Within DFT-r2SCAN, the titanium niobium carbide TiNb$_3$C$_4$ in #221 is found to have a r2SCAN work of adhesion to Zn(0001) of 1.02 J/m² and an adhesion-to-cohesion ratio for contact with zinc (0001) at the r²SCAN level of 1.311.